[DFT-HSE06] MnRuAuAl (F-43m): unit-cell volume = 235.9 Å³, number of atoms in the cell = 16
[DFT-PBEsol] W2Si3C5 (R3m): unit-cell volume (hexagonal axes, Z = 3) = 336.6 Å³
[DFT-PBEsol] IrCoSi₄ (R3̄m): unit-cell volume (hexagonal axes) = 249.2 Å³, number of formula units Z = 3, volume per atom = 13.85 Å³
[DFT-HSE06] Cs4RbCuSb2 (R-3m): unit-cell volume (hexagonal axes) = 1079 Å³, number of atoms in the cell = 24